According to r2SCAN+rVV10 with HSE06 band edges, orthorhombic AlInN$_2$(100) [wurtzite (11-20)]/hexagonal tungsten diselenide (0001) has a hole barrier from AlInN$_2$ into WSe$_2$ of -0.431 eV and an electron barrier from WSe$_2$ into AlInN$_2$ of 0.669 eV. At the r2SCAN+rVV10 with HSE06 band edges level, tetragonal magnesium fluoride (110)/orthorhombic yttrium fluoride (010) shows a hole barrier from MgF$_2$ into YF$_3$ of 0.118 eV and an electron barrier from YF$_3$ into MgF$_2$ of -0.565 eV. At the r2SCAN+rVV10 with HSE06 band edges level, Cc Ga2Se3(010) on P-3m1 CaMg2Sb2(0001) shows a hole barrier from Ga$_2$Se$_3$ into CaMg$_2$Sb$_2$ of -1.03 eV and an electron barrier from CaMg$_2$Sb$_2$ into Ga$_2$Se$_3$ of -0.15 eV. At the r2SCAN+rVV10 with HSE06 band edges level, tetragonal zinc aluminum selenide (100)/cubic gallium phosphide (100) shows a hole barrier from ZnAl$_2$Se$_4$ into GaP of -1.74 eV and an electron barrier from GaP into ZnAl$_2$Se$_4$ of -0.723 eV. According to r2SCAN+rVV10 with HSE06 band edges, cubic ZrCoBi(110)/orthorhombic gadolinium aluminate (001) (remark: 4f levels left out) has a hole barrier from ZrCoBi into GdAlO$_3$ of 3.53 eV and an electron barrier from GdAlO$_3$ into ZrCoBi of -2.02 eV. At the r2SCAN+rVV10 with HSE06 band edges level, cubic aluminum phosphide (110)/tetragonal copper gallium diselenide (110) shows a hole barrier from AlP into CuGaSe$_2$ of -0.74 eV. At the r2SCAN+rVV10 with HSE06 band edges level, hexagonal molybdenum diselenide (0001)/tetragonal Si$_3$Ge(110) [diamond structure (100)] shows a hole barrier from MoSe$_2$ into Si$_3$Ge of -0.33 eV and an electron barrier from Si$_3$Ge into MoSe$_2$ of 0.24 eV. According to r2SCAN+rVV10 with HSE06 band edges, Pmc21 AlGaN2(100) [wurtzite (11-20)] on P-43m Cu3VS4(110), fit 2 has a hole barrier from AlGaN$_2$ into Cu$_3$VS$_4$ of -0.980 eV and an electron barrier from Cu$_3$VS$_4$ into AlGaN$_2$ of 1.41 eV. At the r2SCAN+rVV10 with HSE06 band edges level, cubic boron phosphide (110)/hexagonal actinium chloride (11-20) shows a hole barrier from BP into AcCl$_3$ of 2.79 eV and an electron barrier from AcCl$_3$ into BP of -1.53 eV. According to r2SCAN+rVV10 with HSE06 band edges, F-43m CdTe(110) on R-3 CaPtF6(01-12) has a hole barrier from CdTe into CaPtF$_6$ of 3.73 eV and an electron barrier from CaPtF$_6$ into CdTe of 0.37 eV. According to r2SCAN+rVV10 with HSE06 band edges, cubic rubidium selenide (110)/tetragonal copper gallium sulfide (101) has a hole barrier from Rb$_2$Se into CuGaS$_2$ of -0.408 eV and an electron barrier from CuGaS$_2$ into Rb$_2$Se of 0.0393 eV. According to r2SCAN+rVV10 with HSE06 band edges, cubic iron monosilicide (110)/tetragonal hafnium oxide (100) has a hole barrier from FeSi into HfO$_2$ of 3.36 eV and an electron barrier from HfO$_2$ into FeSi of -1.49 eV. According to r2SCAN+rVV10, tetragonal silver gallium selenide (110)/tetragonal cadmium silicon arsenide (110) (remark: not checked against measurements) has a hole barrier from AgGaSe$_2$ into CdSiAs$_2$ of -0.30 eV and an electron barrier from CdSiAs$_2$ into AgGaSe$_2$ of -0.59 eV. At the r2SCAN+rVV10 with HSE06 band edges level, I4/mcm SrS2(001) on F-43m CdSe(100) shows a hole barrier from SrS$_2$ into CdSe of 1.05 eV and an electron barrier from CdSe into SrS$_2$ of 2.04 eV. At the r2SCAN+rVV10 with HSE06 band edges level, monoclinic AsS$_2$(100)/rhombohedral alumina(0001) shows a hole barrier from AsS$_2$ into Al$_2$O$_3$ of 1.70 eV and an electron barrier from Al$_2$O$_3$ into AsS$_2$ of -4.45 eV. At the r2SCAN+rVV10 with HSE06 band edges level, tetragonal zirconia(001)/cubic strontium oxide (100), fit 2 shows a hole barrier from ZrO$_2$ into SrO of -2.23 eV and an electron barrier from SrO into ZrO$_2$ of -1.31 eV. At the r2SCAN+rVV10 with HSE06 band edges level, hexagonal molybdenum diselenide (0001)/cubic ceria(111) shows a hole barrier from MoSe$_2$ into CeO$_2$ of 1.79 eV and an electron barrier from CeO$_2$ into MoSe$_2$ of -0.284 eV. At the r2SCAN+rVV10 with HSE06 band edges level, trigonal Ge$_2$As$_2$Te$_5$(0001)/rhombohedral molybdenum disulfide (0001) shows a hole barrier from Ge$_2$As$_2$Te$_5$ into MoS$_2$ of 0.720 eV and an electron barrier from MoS$_2$ into Ge$_2$As$_2$Te$_5$ of -0.239 eV. At the r2SCAN+rVV10 with HSE06 band edges level, P-3m1 ZrSe2(0001) on C2/c BiVO4(110) shows a hole barrier from ZrSe$_2$ into BiVO$_4$ of 0.587 eV and an electron barrier from BiVO$_4$ into ZrSe$_2$ of -1.71 eV. According to r2SCAN+rVV10 with HSE06 band edges, tetragonal hafnium oxide (001)/tetragonal PZT 50/50 (110) [perovskite (100)] has a hole barrier from HfO$_2$ into Pb$_2$ZrTiO$_6$ of -1.24 eV. According to r2SCAN+rVV10 with HSE06 band edges, monoclinic zirconium molybdate (001)/cubic germanium(110) has a hole barrier from ZrMo$_2$O$_8$ into Ge of -3.75 eV and an electron barrier from Ge into ZrMo$_2$O$_8$ of -0.0893 eV. According to r2SCAN+rVV10 with HSE06 band edges, orthorhombic aluminum titanate (010)/trigonal tellurium(10-10) has a hole barrier from Al$_2$TiO$_5$ into Te of -4.16 eV and an electron barrier from Te into Al$_2$TiO$_5$ of 0.15 eV. According to r2SCAN+rVV10 with HSE06 band edges, F-43m GaP(100) on I41/a SrMoO4(001) has a hole barrier from GaP into SrMoO$_4$ of 4.26 eV and an electron barrier from SrMoO$_4$ into GaP of 1.29 eV. At the r2SCAN+rVV10 with HSE06 band edges level, monoclinic bismuth tetratitanate (201)/cubic germanium telluride (110) shows a hole barrier from Bi$_2$Ti$_4$O$_{11}$ into GeTe of -3.39 eV and an electron barrier from GeTe into Bi$_2$Ti$_4$O$_{11}$ of -0.11 eV. According to r2SCAN+rVV10 with HSE06 band edges, orthorhombic Ba$_2$ZnAs$_2$(110)/rhombohedral yttrium oxyfluoride (0001) has a hole barrier from Ba$_2$ZnAs$_2$ into YOF of 4.74 eV and an electron barrier from YOF into Ba$_2$ZnAs$_2$ of -0.80 eV. According to r2SCAN+rVV10 with HSE06 band edges, P41212 SiO2(100) on Pnma SrIn2O4(001) has a hole barrier from SiO$_2$ into SrIn$_2$O$_4$ of -0.80 eV and an electron barrier from SrIn$_2$O$_4$ into SiO$_2$ of 3.27 eV. At the r2SCAN+rVV10 with HSE06 band edges level, F-43m ZnS(100) on Amm2 KNbO3(010) shows a hole barrier from ZnS into KNbO$_3$ of 1.41 eV and an electron barrier from KNbO$_3$ into ZnS of 1.52 eV. At the r2SCAN+rVV10 with HSE06 band edges level, rhombohedral nickel titanate (0001)/trigonal SrMg$_2$As$_2$(0001) shows a hole barrier from NiTiO$_3$ into SrMg$_2$As$_2$ of -2.71 eV and an electron barrier from SrMg$_2$As$_2$ into NiTiO$_3$ of -0.407 eV. At the r2SCAN+rVV10 with HSE06 band edges level, rhombohedral barium orthovanadate (0001)/rhombohedral CaPdF$_6$(01-12) shows a hole barrier from Ba$_3$V$_2$O$_8$ into CaPdF$_6$ of 2.88 eV and an electron barrier from CaPdF$_6$ into Ba$_3$V$_2$O$_8$ of 3.79 eV. According to r2SCAN+rVV10 with HSE06 band edges, P213 ZrOS(110) on C2/c ZrMo2O8(001) has a hole barrier from ZrOS into ZrMo$_2$O$_8$ of 2.55 eV and an electron barrier from ZrMo$_2$O$_8$ into ZrOS of 1.70 eV. According to r2SCAN+rVV10 with HSE06 band edges, rhombohedral cadmium cyanamide (01-12)/orthorhombic Bi$_2$TeO$_6$(010) has a hole barrier from CdCN$_2$ into Bi$_2$TeO$_6$ of 1.27 eV and an electron barrier from Bi$_2$TeO$_6$ into CdCN$_2$ of 1.90 eV. According to r2SCAN+rVV10 with HSE06 band edges, I4/mmm BaO2(001) on Pnma YScO3(100) has a hole barrier from BaO$_2$ into YScO$_3$ of 0.67 eV and an electron barrier from YScO$_3$ into BaO$_2$ of -1.78 eV.